crystal  symmetry  functional  result
K2NaOCl  Amm2  r2SCAN+rVV10  principal EFG component V_zz at the K site -8.05 ×10²¹ V/m²; asymmetry parameter of the electric field gradient at K 0.18; magnitude of C_Q(K) 11.7 MHz; highest K NQR frequency 5.90 MHz; principal EFG component V_zz at the Na site -6.02 ×10²¹ V/m²; asymmetry parameter of the electric field gradient at Na 0.00
monoclinic Ba2PbSbAs  P21/m, #11  r2SCAN+rVV10  principal EFG component V_zz at the As site 16.4 ×10²¹ V/m²; asymmetry parameter of the electric field gradient at As 0.14; magnitude of C_Q(As) 123 MHz; highest As NQR frequency 61.7 MHz
L12 YIn3  -  r²SCAN  principal EFG component V_zz at the Y site 0.00 ×10²¹ V/m²; principal EFG component V_zz at the In site 11.9 ×10²¹ V/m²; asymmetry parameter of the electric field gradient at In 0.00; magnitude of C_Q(In) 222 MHz; highest In NQR frequency 37.1 MHz
Ca2Ag3ZnSn4  P-4m2  r²SCAN  principal EFG component V_zz at the Ca site 1.34 ×10²¹ V/m²; asymmetry parameter of the electric field gradient at Ca 0.14; magnitude of C_Q(Ca) 1.32 MHz; highest Ca NQR frequency 0.282 MHz; principal EFG component V_zz at the Zn site -1.84 ×10²¹ V/m²; asymmetry parameter of the electric field gradient at Zn 0.00
tetragonal half-doped LSMO  I-42m, #121  r2SCAN+U  principal EFG component V_zz at the Sr site -2.81 ×10²¹ V/m²; asymmetry parameter of the electric field gradient at Sr 0.00; magnitude of C_Q(Sr) 20.7 MHz; highest Sr NQR frequency 3.45 MHz; principal EFG component V_zz at the La site -7.48 ×10²¹ V/m²; asymmetry parameter of the electric field gradient at La 0.00
monoclinic YBiHgO4  C2/m, #12  r²SCAN  principal EFG component V_zz at the Y site 2.52 ×10²¹ V/m²; asymmetry parameter of the electric field gradient at Y 0.96; principal EFG component V_zz at the Bi site 16.5 ×10²¹ V/m²; asymmetry parameter of the electric field gradient at Bi 0.28; magnitude of C_Q(Bi) 168 MHz; highest Bi NQR frequency 27.8 MHz
KH2F3  C2/c  r²SCAN  principal EFG component V_zz at the K site 1.80 ×10²¹ V/m²; asymmetry parameter of the electric field gradient at K 0.48; magnitude of C_Q(K) 2.63 MHz; highest K NQR frequency 1.36 MHz; principal EFG component V_zz at the H site 1.63 ×10²¹ V/m²; asymmetry parameter of the electric field gradient at H 0.06
orthorhombic YCoSi2  Cmcm, #63  r²SCAN  principal EFG component V_zz at the Y site 3.75 ×10²¹ V/m²; asymmetry parameter of the electric field gradient at Y 0.23; principal EFG component V_zz at the Co site -0.73 ×10²¹ V/m²; asymmetry parameter of the electric field gradient at Co 0.43; magnitude of C_Q(Co) 7.46 MHz; highest Co NQR frequency 1.57 MHz